Task: estimate the r2SCAN+rVV10 result for La$_{2}$BiO$_{2}$ (103) [I4/mmm] on top of TaN (100) [Fm$\bar{3}$m].
Answer: separation work 1.60 J/m^2, shortest distance across the interface 2.04 Å and contact potential across the interface 0.424 eV

Q: What does r2SCAN+rVV10 with HSE06 band edges give for a vacancy on the O sublattice (V$_{\mathrm{O}}$) in triclinic C$_{18}$H$_{12}$Lu$_{2}$O$_{14}$ (#2) (2i site, fractional coordinates 0.36, 0.55, 0.33, in equilibrium with the competing phases the host would decompose into)?
A: The defect formation energy at mid-gap is 1.83 eV.

Task: estimate the HSE06 result for tetragonal SnCs$_{2}$BrCl$_{3}$ (#107).
Answer: calculated smallest direct band-gap energy E$_{g}$,dir 1.98 eV, calculated E$_{g}$^SOC 1.80 eV and calculated smallest direct gap including spin–orbit coupling (SOC) 1.80 eV

Q: What does r2SCAN give for tetragonal Pt$_{3}$Pd$_{12}$Mn (#123)?
A: The mean Bader atomic volume of manganese is 10.8 Å³, the mean Bader atomic volume of palladium is 14.8 Å³ and the mean Bader atomic volume of platinum is 16.9 Å³.

Task: estimate the HSE06+SOC result for p-type conduction in Na2Ti3O7-type Ti$_{3}$Li$_{2}$O$_{7}$ (remark: The holes are so heavy that they may hop rather than move in bands, which the calculation assumes).
Answer: S at carrier concentration 1e+18 cm⁻³ and T = 600 K 826 uV/K, S at carrier concentration 1e+19 cm⁻³ and T = 600 K 627 uV/K, S at carrier concentration 1e+20 cm⁻³ and T = 600 K 429 uV/K and S at carrier concentration 1e+21 cm⁻³ and T = 600 K 231 uV/K

Task: estimate the r2SCAN+rVV10 shifted to the HSE06 gap result for monoclinic Na$_{2}$OHF (#11).
Answer: long-wavelength refractive index 1.41, clamped-ion dielectric permittivity ε(∞) 1.98, real refractive index (589 nm) 1.41, Δn(λ → ∞) 0.026, birefringence (λ = 589 nm) 0.025 and Abbe number (ν$_{d}$) 67

Task: estimate the PBEsol result for monoclinic ordered AgScS$_{1.5}$Se$_{0.5}$ (#5) (+2% (001) biaxial strain).
Answer: strain energy per atom 2.514 meV/atom and mean in-plane stress (negative in compression) 0.851 GPa

Task: estimate the revTPSS result for CoIrSi (P63/mmc).
Answer: average DOS within approximately ±0.2 eV of the Fermi level 0.649 states/eV per atom

Q: What does r2SCAN+rVV10 give for hexagonal TaInSe$_{2}$ (#187)?
A: The enthalpy of formation is -0.75 eV per atom.

Q: What does optB88-vdW give for tetragonal RuTa$_{5}$Ge$_{2}$ (#115) (lattice fixed to that of V$_{5}$RuGe$_{2}$)?
A: The average DOS within approximately ±0.2 eV of the Fermi level is 0.322 states/eV per atom.

Task: estimate the r2SCAN result for hexagonal RuScP (#189).
Answer: mean on-site force constant Φ$_{ii}$ of Sc 154 N/m, mean on-site force constant Φ$_{ii}$ of Ru 193 N/m and mean on-site force constant Φ$_{ii}$ of P 191 N/m

Task: estimate the r2SCAN result for orthorhombic HfAlCuS$_{4}$ (#74).
Answer: √⟨u_a²⟩ of Hf at 298 K 0.096 Å, rms displacement of Hf along the b axis at 298 K 0.086 Å, root mean square atomic displacement (Hf, ∥ c, 298 K) 0.096 Å, √⟨u_a²⟩ of S at 298 K 0.080 Å, rms displacement of S along the b axis at 298 K 0.084 Å and root mean square atomic displacement (S, ∥ c, 298 K) 0.085 Å

Q: What does r2SCAN+rVV10 give for monoclinic Zr$_{3}$PTe$_{3}$ (#11)?
A: The enthalpy of formation is -1.24 eV per atom.

Q: What does r2SCAN give for the (310) tetragonal TcTaO$_{4}$ surface (#109)?
A: The surface energy is 1.46 J/m^2.

Q: What does r2SCAN give for rhombohedral Ga$_{4}$Pt$_{2}$PdSr (#166)?
A: The mean Bader atomic volume of strontium is 20.2 Å³, the mean Bader atomic volume of palladium is 15.9 Å³, the mean Bader atomic volume of platinum is 24.0 Å³ and the mean Bader atomic volume of gallium is 16.2 Å³.

Task: estimate the r2SCAN shifted to the HSE06 gap result for Na2CeNpS4 (P2/m).
Answer: calculated excess of the optical onset over the energy gap 0.16 eV, photon energy at which the direct absorption coefficient reaches 10 μm⁻¹ 2.76 eV, linear absorption coefficient (direct transitions, 589 nm) 0.052 per μm and ideal solar conversion efficiency of a 0.5 micron thick PV cell without phonon-assisted absorption 14.5 %